{"formula": "Co5Nd2B4", "sg": "Fmmm", "xc": "DFT-r2SCAN", "remark": "4f moments left out", "maximum local moment m_max [Bohr magnetons]": 0.80, "μ_0M [T]": 0.06, "magnitude of the spin polarization at the Fermi level [%]": 46, "energy gain of the FM state over the most stable alternative spin configuration [meV per magnetic atom]": 14}
{"formula": "NiSO3·5H2O", "sg": "P1", "xc": "r2SCAN+rVV10", "maximum local moment m_max [Bohr magnetons]": 1.64, "μ_0M [T]": 0.00, "energy gain of the FM state over the most stable alternative spin configuration [meV per magnetic atom]": -1}
{"formula": "Mn4SiB2", "sg": "Cmmm", "xc": "DFT-r2SCAN", "maximum local moment m_max [Bohr magnetons]": 2.90, "μ_0M [T]": 0.00, "magnitude of the spin polarization at the Fermi level [%]": 0.00, "energy gain of the FM state over the most stable alternative spin configuration [meV per magnetic atom]": -11}
{"formula": "Sn3Lu5O", "sg": "I4/mcm", "xc": "r2SCAN+rVV10", "remark": "the magnetic order is undecided", "maximum local moment m_max [Bohr magnetons]": 0.07, "μ_0M [T]": 0.07, "magnitude of the spin polarization at the Fermi level [%]": 68}
{"formula": "GaCo4Mn2", "sg": "R-3m", "xc": "DFT-r2SCAN", "maximum local moment m_max [Bohr magnetons]": 3.12, "μ_0M [T]": 1.62, "magnitude of the spin polarization at the Fermi level [%]": 40, "energy gain of the FM state over the most stable alternative spin configuration [meV per magnetic atom]": 42}
{"formula": "Zn7NiO8", "sg": "Cm", "xc": "r2SCAN+U", "maximum local moment m_max [Bohr magnetons]": 1.65, "μ_0M [T]": 0.00, "energy gain of the FM state over the most stable alternative spin configuration [meV per magnetic atom]": -21.7}
{"formula": "MnTeS", "sg": "P3m1", "xc": "r2SCAN+rVV10", "maximum local moment m_max [Bohr magnetons]": 3.37, "μ_0M [T]": 0.55, "magnitude of the spin polarization at the Fermi level [%]": 68, "energy gain of the FM state over the most stable alternative spin configuration [meV per magnetic atom]": 38}
{"formula": "Mn3Se2S", "sg": "Pmmn", "xc": "r2SCAN+rVV10", "maximum local moment m_max [Bohr magnetons]": 4.26, "μ_0M [T]": 0.00, "energy gain of the FM state over the most stable alternative spin configuration [meV per magnetic atom]": -205}